Computed values

crystal & symmetry & system & method & remark & calculated energy band gap [eV] \\
\hline
MnTa2S6 & C2/m & - & r²SCAN+rVV10 & - & 0.2 \\
LiLa2US6 & P21/c & - & HSE06 hybrid DFT & - & 2.7 \\
AuCrO2 & R-3m & - & HSE06 hybrid DFT & not the ground state & 2.2 \\
B4P2AsSb & Pmm2 & - & HSE06 hybrid DFT & - & 1.3 \\
Co3P6O20 & C2221 & - & HSE06 hybrid DFT & - & 1.5 \\
TiCuAl & P-6m2 & (11-20) face, 10.5 Å film & DFT-LDA & - & 0.0 \\
BeAl5C2N3 & R3m & - & r²SCAN+rVV10 & - & 2.4 \\
MgCuZn & Pm & - & HSE06 hybrid DFT & - & 0.0 \\
BaTa2Se2S4 & Cm & at 0.5 GPa & r²SCAN0 & - & 2.6 \\
Zr2Pt3Si4 & Cmce & - & r2SCAN meta-GGA & - & 0.0 \\
InTaxNb1−xO4 (x = 0.75) & P2/c & random alloy & HSE06 hybrid DFT & - & 5.1 \\
RbBa2Sr2Ca2H5S4 & C2/m & - & DD-RSH-CAM with spin-orbit coupling & - & 4.5 \\